* cubic Sc2O3 [Ia-3], P on O's site: HSE06 (remark: further charges may be stable) transition level above valence band (+3/+1) 2.55 eV, transition level below conduction band (+3/+1) 3.17 eV, transition level above valence band (+1/-1) 3.63 eV, transition level below conduction band (+1/-1) 2.08 eV
* monoclinic RbBaScSi₃O₉ [P2₁/c, No. 14], Rb-on-Ba antisite (Rb_Ba): r2SCAN with HSE06 band edges (remark: further charges may be stable) transition level above valence band (0/-1) 1.53 eV, transition level below conduction band (0/-1) 4.97 eV
* Bi7Ta3O18 [P1], Sn on Bi's site, site 1a at 0.9 0.7 0.41: r2SCAN with HSE06 band edges transition level above valence band (+1/-1) 1.67 eV, transition level below conduction band (+1/-1) 2.00 eV
* orthorhombic GaAl₄P₅ [Imm2, No. 44], Mg-for-Ga substitution (Mg_Ga): DD-RSH-CAM (remark: further charges may be stable) transition level above valence band (0/-1) 0.28 eV, transition level below conduction band (0/-1) 2.17 eV
* hexagonal Y₃CuGeS₇ [P6₃, No. 173], N-for-S substitution (N_S), Wyck. 2b, frac. coords. 1/3 2/3 0.79: HSE06 (remark: further charges may be stable) transition level above valence band (0/-1) 0.64 eV, transition level below conduction band (0/-1) 2.22 eV
* CaMg(AsO4)F [C2/c], As vacancy: r2SCAN with HSE06 band edges transition level above valence band (-3/-4) 5.19 eV, transition level below conduction band (-3/-4) 1.12 eV, transition level above valence band (-4/-5) 5.64 eV, transition level below conduction band (-4/-5) 0.68 eV
* tetragonal MgCd₃Te₄ [I4̄2m, No. 121], Cd-on-Te antisite (Cd_Te): DD-RSH-CAM (remark: further charges may be stable) transition level above valence band (+2/0) 1.47 eV, transition level below conduction band (+2/0) 1.01 eV, transition level above valence band (0/-1) 2.28 eV, transition level below conduction band (0/-1) 0.20 eV, transition level above valence band (-1/-2) 2.41 eV, transition level below conduction band (-1/-2) 0.07 eV
* 2H-WS2 [P63/mmc], N on S's site next to O on S's site: HSE06 (remark: N_S–O_S(0) has its parts in two layers) transition level above valence band (0/-1) 0.10 eV, transition level below conduction band (0/-1) 1.40 eV
* monoclinic indium gallium zinc oxide [P2/m, No. 10], vacancy–Ga complex (V_In–Ga_Zn), long-range-ordered alloy: HSE06 (remark: Ga_Zn–v_In can rearrange into a lower defect) transition level above valence band (-1/-2) 1.25 eV, transition level below conduction band (-1/-2) 1.73 eV
* rhombohedral Au₃SbS₃ [R3c, No. 161], vacancy on the S sublattice (V_S): r2SCAN with HSE06 band edges (remark: further charges may be stable) transition level above valence band (+2/0) 0.37 eV, transition level below conduction band (+2/0) 1.63 eV, transition level above valence band (0/-2) 1.51 eV, transition level below conduction band (0/-2) 0.50 eV
* tetragonal Sr₃GeO₅ [P4/ncc, No. 130], vacancy on the O sublattice (V_O), Wyckoff position 4c at (0.25, 0.25, 0.29): DD-RSH-CAM (remark: further charges may be stable) transition level above valence band (+2/+1) 3.91 eV, transition level below conduction band (+2/+1) 2.40 eV, transition level above valence band (+1/0) 5.15 eV, transition level below conduction band (+1/0) 1.16 eV
* zinc-blende gallium monophosphide, H–N complex (Hᵢ–N_P): r²SCAN transition level above valence band (+1/0) 1.00 eV, transition level above valence band (0/-1) 1.54 eV
* CaF2 [Pnma], Ca vacancy: HSE06 transition level above valence band (0/-1) 1.04 eV, transition level below conduction band (0/-1) 8.98 eV, transition level above valence band (-1/-2) 1.78 eV, transition level below conduction band (-1/-2) 8.24 eV
* hexagonal Sr₃GaN₃ [P6₃/m, No. 176], vacancy on the N sublattice (V_N): r2SCAN with HSE06 band edges (remark: further charges may be stable) transition level above valence band (+2/+1) 0.53 eV, transition level below conduction band (+2/+1) 0.89 eV, transition level above valence band (+1/0) 1.41 eV, transition level below conduction band (+1/0) 0.02 eV
* hexagonal Ba₃Sr₃Sb₂N₂ [P6₃/mmc, No. 194], Sb-on-N antisite (Sb_N): r2SCAN+rVV10 with HSE06 band edges (remark: further charges may be stable) transition level above valence band (+2/0) 0.29 eV, transition level below conduction band (+2/0) 1.05 eV
* 4H-SiC [P63mc], Ba on Si's site, site 2a at 0 0 0: DD-RSH-CAM transition level above valence band (+2/+1) 0.74 eV, transition level below conduction band (+2/+1) 2.62 eV, transition level above valence band (+1/0) 1.33 eV, transition level below conduction band (+1/0) 2.03 eV, transition level above valence band (0/-1) 1.64 eV, transition level below conduction band (0/-1) 1.72 eV
* monoclinic Cs₃Tb₂DyS₆ [C2/m, No. 12], Cs-on-Tb antisite (Cs_Tb): HSE06 (remark: further charges may be stable; 4f levels left out) transition level above valence band (-1/-2) 0.77 eV, transition level below conduction band (-1/-2) 2.22 eV
* tetragonal SrLa₂S₂F₄ [I4/mmm, No. 139], interstitial H (Hᵢ): HSE06 transition level above valence band (+1/-1) 2.03 eV, transition level below conduction band (+1/-1) 0.72 eV
* amorphous TiO₂, interstitial Ti (Tiᵢ), site-averaged: r²SCAN (remark: the same calculation in HSE06 failed its lab check; a learned potential made the glass) transition level above valence band (+4/+3) 2.47 eV, transition level above valence band (+3/+2) 2.75 eV, transition level above valence band (+2/+1) 2.74 eV, transition level above valence band (+4/+2) 2.61 eV, transition level above valence band (+3/+1) 2.74 eV
* NaCuZrS3 [Cmcm], Na vacancy: r2SCAN with HSE06 band edges transition level above valence band (0/-1) 0.01 eV, transition level below conduction band (0/-1) 1.40 eV
* CdZnTe2 [P3m1], Li on Zn's site: r2SCAN+rVV10 with HSE06 band edges transition level above valence band (0/-1) 0.08 eV, transition level below conduction band (0/-1) 1.61 eV
* delafossite AgInO2 [R-3m], In vacancy: HSE06 transition level above valence band (-2/-3) 1.08 eV, transition level below conduction band (-2/-3) 0.54 eV
* monoclinic AlV₃O₉ [C2/c, No. 15], interstitial O (Oᵢ): HSE06 transition level above valence band (+2/+1) 0.19 eV, transition level below conduction band (+2/+1) 3.71 eV, transition level above valence band (+1/0) 1.90 eV, transition level below conduction band (+1/0) 2.00 eV, transition level above valence band (0/-2) 2.38 eV, transition level below conduction band (0/-2) 1.52 eV
* cubic indium digermanate, vacancy on the O sublattice (V_O), on the 48f position with (x, y, z) = (0.42, 0.12, 0.12): HSE06 (remark: further charges may be stable) transition level above valence band (+2/+1) 3.06 eV, transition level below conduction band (+2/+1) 0.03 eV, transition level above valence band (+1/0) 3.09 eV, transition level below conduction band (+1/0) 0.00 eV
* triclinic HfZr₃O₈ [P1, No. 1], vacancy on the O sublattice (V_O), 1a site at (0.34, 0.36, 0.4): r2SCAN with HSE06 band edges (remark: further charges may be stable) transition level above valence band (+2/+1) 3.49 eV, transition level below conduction band (+2/+1) 2.05 eV, transition level above valence band (+1/0) 4.01 eV, transition level below conduction band (+1/0) 1.52 eV, transition level above valence band (0/-1) 4.88 eV, transition level below conduction band (0/-1) 0.66 eV
* rhombohedral lithium antimony hexafluoride [R3̄, No. 148], O-for-F substitution (O_F): r2SCAN with HSE06 band edges transition level above valence band (+1/0) 1.99 eV, transition level below conduction band (+1/0) 5.78 eV, transition level above valence band (0/-1) 5.09 eV, transition level below conduction band (0/-1) 2.67 eV
* trigonal BaNbSbO₆ [P3̄1c, No. 163], Cr-for-Nb substitution (Cr_Nb): r2SCAN with HSE06 band edges transition level above valence band (+1/0) 1.45 eV, transition level below conduction band (+1/0) 2.76 eV, transition level above valence band (0/-1) 2.48 eV, transition level below conduction band (0/-1) 1.72 eV, transition level above valence band (-1/-2) 3.71 eV
* cubic YSc₃O₆ [Ia3̄, No. 206], interstitial O (Oᵢ): HSE06 transition level above valence band (+2/+1) 0.59 eV, transition level below conduction band (+2/+1) 4.84 eV, transition level above valence band (+1/0) 0.86 eV, transition level below conduction band (+1/0) 4.57 eV, transition level above valence band (0/-2) 1.97 eV, transition level below conduction band (0/-2) 3.46 eV
* amorphous Ga₂O₃, Sn-for-Ga substitution (Sn_Ga), site-averaged: HSE06 (remark: this method failed its lab check; a learned potential made the glass; often metastable) transition level above valence band (+1/0) 3.82 eV, transition level below conduction band (+1/0) -0.09 eV
* SrCu2GeSe4 [Ama2], Co on Cu's site: HSE06 transition level above valence band (+1/0) 0.84 eV, transition level below conduction band (+1/0) 0.86 eV
* tetragonal CuZn₂AlSe₄ [I4̄2m, No. 121], N-for-Se substitution (N_Se): DD-RSH-CAM (remark: further charges may be stable) transition level above valence band (0/-1) 1.46 eV, transition level below conduction band (0/-1) 1.53 eV
* CaGa2S4 [Fddd], Ni on Ga's site, site 32h at 0.12 0.26 0.75: HSE06 transition level above valence band (+1/0) 0.21 eV, transition level below conduction band (+1/0) 3.74 eV, transition level above valence band (0/-1) 0.89 eV, transition level below conduction band (0/-1) 3.06 eV, transition level above valence band (-1/-2) 3.36 eV, transition level below conduction band (-1/-2) 0.59 eV